Simulation summary

With AM05, we obtain for MgCu2Ge (Fm-3m, no. 225) a volume of the conventional unit cell (Z = 4) of 225.6 Å³.
With OFR2, we obtain for NaO4Cl (I-42m, no. 121) a volume of the conventional unit cell (Z = 2) of 154.1 Å³.